First-principles data

| Crystal | Symmetry | Theory | Result |
|---|---|---|---|
| Cs2TiCl2F4 | C2/m, monoclinic | DFT (r2SCAN) | r2SCAN gap without the coupling 3.66 eV |
| FeB-structured TiB(210)–Ce(111) interface | - | r²SCAN+rVV10 | work of separation 3.10 J/m²; work of adhesion (at most twice the metal's surface energy) 2.87 J/m²; contact angle 0 degrees; spacing 2.23 Å |